Simulation summary

According to DFT (r2SCAN), monoclinic ordered Mg0.5Hg0.5O (C2/c, no. 15) has a convex hull distance ΔE_hull of 48 meV/atom, a cohesive energy Ec of 3.61 eV per atom, a theoretical density of 8.19 g/cm^3 and a formation energy with SOC of -1.654 eV per atom.
At the r²SCAN+rVV10 level, orthorhombic K2Pa2Se5 (Cmce, no. 64) shows a centre of gravity of the occupied Se 4p states with respect to the top of the valence band of -3.37 eV.
At the r²SCAN+rVV10 shifted to the HSE06 gap level, tetragonal Rb2CeS2Cl2 (I4/mmm, no. 139) shows an ordinary refractive index at 589 nm of 2.22 and a refractive index for 589 nm light polarised parallel to the c-axis of 1.87.
At the hybrid DFT (HSE06) level, an indium-on-tin antisite (In_Sn) in triclinic In4Sn3O12 (P1, no. 1) (site 1a at 0.26 0.08 0.54) shows a charge-state transition level (+/−) referenced to the VBM of 0.82 eV and a charge-state transition level (+/−) under the CBM of 1.92 eV.
At the hybrid DFT (HSE06) level, CuPS (Pnma) (remark: doubtful: it includes the strain energy of another functional's geometry) shows a ΔHf of -0.30 eV per atom.
At the r²SCAN+rVV10 level, rhombohedral Pd3Ge4 (R-3m, no. 166) shows a net magnetic moment μ of 0.00 μ_B/atom.
At the DFT (r2SCAN) level, monoclinic Sc2InAlN4 (C2/m, no. 12) (-2.4% uniaxial strain along [100]) shows a lowest zone-center optical phonon frequency (negative if imaginary) of 166.2 cm⁻¹.
At the r²SCAN+rVV10 level, rhombohedral La8P3NTe4 (R-3m, no. 166) shows an elastic tensor component C11 of 121 GPa, an elastic tensor component C12 of 38.5 GPa, an elastic tensor component C13 of 54.0 GPa, an elastic tensor component C33 of 113 GPa, an elastic tensor component C44 of 55.5 GPa and an elastic tensor component C14 of -20.6 GPa.
According to r²SCAN+U+rVV10, tetragonal Tl4MnCl6 (P4/mnc, no. 128) has a Tl 6s orbital occupancy per atom of 1.9, a centre of gravity of the occupied Tl 6s states with respect to the top of the valence band of -3.24 eV, a Tl 6p orbital occupancy per atom of 0.8, a Mn 3d orbital occupancy per atom of 5.2, a centre of gravity of the occupied Mn 3d states with respect to the top of the valence band of -2.80 eV and a Cl 3p orbital occupancy per atom of 5.5.
According to DFT (r2SCAN), tetragonal vanadium(IV) oxide (VO2) (P4_2nm, no. 102) has a ΔHf of -2.63 eV per atom. In experiments on V2O4 (P21/c), the formation enthalpy is -342 kcal/mol (298 K).
According to r²SCAN+D3(BJ)-ATM, a neutral In-on-Sc antisite (site 2 of 2) in Y2Sc5InN8 (P4/mmm) (32-atom cell, from the pure elements) has a formation energy of 4.62 eV.
At the r²SCAN+rVV10 level, tetragonal Os3O8Br2 (I4/mmm, no. 139) shows a ΔHf of -0.90 eV per atom.
At the r²SCAN+rVV10 level, monoclinic SrV2O2F8 (C2/m, no. 12) shows an absolute value of the nuclear quadrupole coupling constant of vanadium of 1.90 MHz, a highest NQR transition frequency for V of 0.379 MHz, a zz component of the O electric-field-gradient tensor in its principal axis system of -1.30 ×10²¹ V/m², an asymmetry parameter of the electric field gradient at O of 0.47, an absolute value of the nuclear quadrupole coupling constant of oxygen of 0.805 MHz and a highest NQR transition frequency for O of 0.232 MHz.
According to r²SCAN+U, cubic Sc3MoO6 (Ia-3, no. 206) has a site magnetic moment (max.) of 1.77 Bohr magnetons, a saturation magnetic polarisation Js of 0.00 T and an energy by which FM order is favored over the best competing order of -6 meV per magnetic atom.
According to optB86b-vdW, rhombohedral Sb8S3 (R-3m, no. 166) has a theoretical density of 5.83 g/cm^3 and a total DOS at the Fermi energy of 0.06 per eV per atom.
According to DFT (r2SCAN), rhombohedral Ag2MnPuO6 (R-3, no. 148) has a convex hull distance ΔE_hull of 101 meV/atom, a cohesive energy Ec of 4.57 eV per atom, a theoretical density of 8.56 g/cm^3 and a formation energy with SOC of -1.682 eV per atom.
According to PBEsol+U, La7Mo7O30 (R-3) (remark: without LO-TO splitting) has an ω_max(Γ) of 858 cm⁻¹.
According to DFT (r2SCAN), AcFeN2 (P3121) has a Fe 3d orbital occupancy per atom of 6.1, a centre of gravity of the occupied Fe 3d states with respect to the top of the valence band of -3.31 eV, an Ac 6d orbital occupancy per atom of 1.4, a centre of gravity of the occupied Ac 6d states with respect to the top of the valence band of -2.77 eV, an Ac 5f orbital occupancy per atom of 0.4 and a centre of gravity of the occupied Ac 5f states with respect to the top of the valence band of -2.34 eV.
According to r²SCAN+U, tetragonal TlCeCu2F8 (I422, no. 97) has a zz component of the Tl electric-field-gradient tensor in its principal axis system of 6.62 ×10²¹ V/m², an asymmetry parameter of the electric field gradient at Tl of 0.03, a zz component of the Cu electric-field-gradient tensor in its principal axis system of -11.9 ×10²¹ V/m², an asymmetry parameter of the electric field gradient at Cu of 0.05, an absolute value of the nuclear quadrupole coupling constant of copper of 63.2 MHz and a highest NQR transition frequency for Cu of 31.6 MHz.
At the PET-OMat-S (machine-learned potential) level, a neutral Co vacancy (site 3 of 3) in Fe13Co3 (P4/mmm) (32-atom cell, Co-rich) shows a formation energy of 2.22 eV.
According to HSEsol, monoclinic Ti2MoAl2 (C2/m, no. 12) has a volume per atom of 15.5 Å³ per atom.
At the r²SCAN+rVV10 with HSE06 band edges level, monolayer WSSe stacked on monolayer HfSeS (remark: this method failed a lab check: barrier for holes) shows a hole barrier from HfSeS into WSSe of -0.897 eV.
At the r²SCAN+rVV10 shifted to the HSE06 gap level, trigonal Ta3TeIBr6 (P3m1, no. 156) shows an ordinary refractive index at 589 nm of 2.40 and a refractive index for 589 nm light polarised parallel to the c-axis of 2.98.
At the DFT (r2SCAN) level, PtAu2Sn4 (C2/m) shows a real relative permittivity (n² − k²) at 633 nm of -9.9 and an imaginary part of the dielectric function at 633 nm of 25.